First-principles data

Task: estimate the r2SCAN+rVV10 shifted to the HSE06 gap result for monoclinic C₂₆H₂₈Cl₂N₄O₂RuS₂ (space group C2).
Answer: E_onset (direct absorption, α = 1/μm) 3.12 eV, calculated absorption edge offset above Eg 0.11 eV, E_onset (direct absorption, α = 10/μm) 3.16 eV, optical absorption coefficient for vertical transitions at a wavelength of 589 nm 0.00 per μm and maximum theoretical PV efficiency for a 0.5-micrometer-thick absorber (direct absorption only) 2.7 %

Task: estimate the r2SCAN shifted to the HSE06 gap result for Ca2AlTaO6 (space group P4mm).
Answer: E_onset (direct absorption, α = 1/μm) 4.80 eV, calculated absorption edge offset above Eg 0.48 eV, E_onset (direct absorption, α = 10/μm) 5.33 eV, optical absorption coefficient for vertical transitions at a wavelength of 589 nm 0.00 per μm and maximum theoretical PV efficiency for a 0.5-micrometer-thick absorber (direct absorption only) 0.0 %

Task: estimate the r2SCAN shifted to the HSE06 gap result for monoclinic Lu₁₅ScO₂₄ (lutetium scandium oxide) (space group C2).
Answer: E_onset (direct absorption, α = 1/μm) 5.47 eV, calculated absorption edge offset above Eg 0.05 eV, E_onset (direct absorption, α = 10/μm) 6.53 eV, optical absorption coefficient for vertical transitions at a wavelength of 589 nm 0.00 per μm and maximum theoretical PV efficiency for a 0.5-micrometer-thick absorber (direct absorption only) 0.0 %

Task: estimate the r2SCAN shifted to the HSE06 gap result for tetragonal CuMgZnF₆ (copper magnesium zinc fluoride) (space group P4₂nm).
Answer: E_onset (direct absorption, α = 1/μm) 4.49 eV, calculated absorption edge offset above Eg 0.00 eV, E_onset (direct absorption, α = 10/μm) 6.13 eV, optical absorption coefficient for vertical transitions at a wavelength of 589 nm 0.00 per μm and maximum theoretical PV efficiency for a 0.5-micrometer-thick absorber (direct absorption only) 0.0 %

Task: estimate the r2SCAN shifted to the HSE06 gap result for monoclinic MnP₂S₆ (space group C2/c).
Answer: E_onset (direct absorption, α = 1/μm) 3.18 eV, calculated absorption edge offset above Eg 0.16 eV, E_onset (direct absorption, α = 10/μm) 3.36 eV, optical absorption coefficient for vertical transitions at a wavelength of 589 nm 0.00 per μm and maximum theoretical PV efficiency for a 0.5-micrometer-thick absorber (direct absorption only) 3.0 %

Q: What does r2SCAN+rVV10 shifted to the HSE06 gap give for Ca4S3Cl2 (space group C2/m)?
A: The E_onset (direct absorption, α = 1/μm) is 4.44 eV, the calculated absorption edge offset above Eg is 0.40 eV, the E_onset (direct absorption, α = 10/μm) is 4.77 eV, the optical absorption coefficient for vertical transitions at a wavelength of 589 nm is 0.00 per μm and the maximum theoretical PV efficiency for a 0.5-micrometer-thick absorber (direct absorption only) is 0.0 %.

Task: estimate the r2SCAN shifted to the HSE06 gap result for monoclinic Bi₂ScAlO₆ (bismuth scandium aluminum oxide) (space group P2₁/c).
Answer: E_onset (direct absorption, α = 1/μm) 3.87 eV, calculated absorption edge offset above Eg 0.14 eV, E_onset (direct absorption, α = 10/μm) 4.18 eV, optical absorption coefficient for vertical transitions at a wavelength of 589 nm 0.00 per μm and maximum theoretical PV efficiency for a 0.5-micrometer-thick absorber (direct absorption only) 0.1 %

Q: What does r2SCAN+U shifted to the HSE06 gap give for Mg30NiMnO32 (space group P4/mmm)?
A: The E_onset (direct absorption, α = 1/μm) is 4.22 eV, the calculated absorption edge offset above Eg is 0.01 eV, the E_onset (direct absorption, α = 10/μm) is 4.27 eV, the optical absorption coefficient for vertical transitions at a wavelength of 589 nm is 0.00 per μm and the maximum theoretical PV efficiency for a 0.5-micrometer-thick absorber (direct absorption only) is 0.0 %.

Q: What does r2SCAN shifted to the HSE06 gap give for NaHgGaF6 (space group P-31c)?
A: The E_onset (direct absorption, α = 1/μm) is 5.77 eV, the calculated absorption edge offset above Eg is 0.77 eV, the E_onset (direct absorption, α = 10/μm) is 6.51 eV, the optical absorption coefficient for vertical transitions at a wavelength of 589 nm is 0.00 per μm and the maximum theoretical PV efficiency for a 0.5-micrometer-thick absorber (direct absorption only) is 0.0 %.

Task: estimate the r2SCAN shifted to the HSE06 gap result for monoclinic VZnO₃F (space group P2₁/m).
Answer: E_onset (direct absorption, α = 1/μm) 4.19 eV, calculated absorption edge offset above Eg 0.16 eV, E_onset (direct absorption, α = 10/μm) 4.28 eV, optical absorption coefficient for vertical transitions at a wavelength of 589 nm 0.00 per μm and maximum theoretical PV efficiency for a 0.5-micrometer-thick absorber (direct absorption only) 0.0 %

Task: estimate the r2SCAN shifted to the HSE06 gap result for orthorhombic Na₃LuC₃O₉ (space group Ama2).
Answer: E_onset (direct absorption, α = 1/μm) 7.40 eV, calculated absorption edge offset above Eg 0.47 eV, E_onset (direct absorption, α = 10/μm) 7.89 eV, optical absorption coefficient for vertical transitions at a wavelength of 589 nm 0.00 per μm and maximum theoretical PV efficiency for a 0.5-micrometer-thick absorber (direct absorption only) 0.0 %

Task: estimate the r2SCAN+rVV10 shifted to the HSE06 gap result for CsH2Br3 (space group C2/c).
Answer: E_onset (direct absorption, α = 1/μm) 5.92 eV, calculated absorption edge offset above Eg 0.21 eV, E_onset (direct absorption, α = 10/μm) 6.23 eV, optical absorption coefficient for vertical transitions at a wavelength of 589 nm 0.00 per μm and maximum theoretical PV efficiency for a 0.5-micrometer-thick absorber (direct absorption only) 0.0 %